First-principles data

MnCuAs (Pnma, No. 62), (210) surface plane, terminated by As over Mn by r2SCAN => outer atoms move out from slab middle (As) 0.09 Å